La2YGa in Cmcm / r²SCAN / states at the Fermi level: 0.93 per eV per atom
RbCdSbBr6 in P312 / r²SCAN+rVV10 / mean Bader basin volume (Rb): 29.7 Å³ / mean Bader basin volume (Cd): 17.1 Å³ / mean Bader basin volume (Sb): 20.6 Å³ / mean Bader basin volume (Br): 41.4 Å³
Rb4ScPu3S8 in R-3m / r²SCAN+rVV10 / effective density of valence states at 300 K: 1.2e+21 per cm³ / distance to the next valence band of its spin: 0.00 eV / distance to the valence top of the other spin: 1.80 eV
Y2Ti2O5Te2 in I4/mmm / r²SCAN+rVV10 / mean Bader basin volume (Y): 13.5 Å³ / mean Bader basin volume (Ti): 7.6 Å³ / mean Bader basin volume (O): 14.9 Å³ / mean Bader basin volume (Te): 38.6 Å³
rubidium chlorate (RbClO3) in R3m / r²SCAN / isochoric specific heat at 298 K: 0.554 J/(g K)
Sc6Mg5In in Cmmm / r²SCAN / states at the Fermi level per eV per atom of its element (Sc 3d): 1.41 / states at the Fermi level per eV per atom of its element (In 5s): 0.011 / states at the Fermi level per eV per atom of its element (In 5p): 0.24
Cs2VOF4·H2O in C2/c / r²SCAN+U / distance to the next valence band of its spin: 0.00 eV / distance to the valence top of the other spin: 2.51 eV
bismuth copper oxytelluride (BiCuOTe) in P4/nmm, (101) face, top layer Bi, then CuO / r²SCAN / outer atoms move out from slab middle (Bi): -0.27 Å
Mg3Ga4Al7 in C2/m / r²SCAN / wavelength (dip in reflectance): 620 nm / reflectance (dip in reflectance): 70 %
CaxPb1−xSnO3 (x = 0.5)/KNbxSb1−xO3 (x = 0.25) interface, strained to PrScO3 (001) / a dielectric-dependent hybrid+SOC (remark: this method failed a lab check: barrier for electrons) / electron barrier from the first layer into the second: -1.425 eV
(NH4)2MoO4 in C2/m / r²SCAN+rVV10 / mean electron mass: 4.30 m_e
(10-10)-oriented Sr3CrTi2O9 surface in P-3m1, top layer half a layer of O, then SrTiO / r²SCAN / outer atoms move out from slab middle (O): 0.35 Å
Ti2V3C4 in C2/m, (20-3) surface / r²SCAN / surface energy: 2.08 J/m2
Tl2HfBr4Cl2 in C2/m / r²SCAN+rVV10 / volume: 29.8 Å³/atom
Ta3SI7 in P3m1 / r²SCAN+rVV10 / mean electron mass: 1.20 m_e
MoWO6 in P4mm, -3% biaxial strain in the (001) plane / vdW-DF / lowest optical phonon at the zone centre (negative if imaginary): -148.3 cm⁻¹